Calculated properties

Task: estimate the DFT (r2SCAN) result for Hg₄CdSTe₄ (space group Imm2, no. 44).
Answer: volume of the unit cell 666.7 Å³ and number of formula units Z 2

Q: What does SevenNet-l3i5 (machine-learned potential) give for Al₃Ta₂C₄ (space group P6₃/mmc, no. 194)?
A: The volume of the unit cell (18 atoms) is 204.1 Å³.

Q: What does DFT-PBEsol give for Al₁₅HoCa₄ (space group R3̄m, no. 166)?
A: The volume of the unit cell (hexagonal axes) is 1148 Å³ and the number of formula units Z is 3.

Q: What does DFT-PBEsol give for Ti₃MoGe₄ (space group R3, no. 146)?
A: The volume of the unit cell (hexagonal axes) is 374.0 Å³ and the number of formula units Z is 3.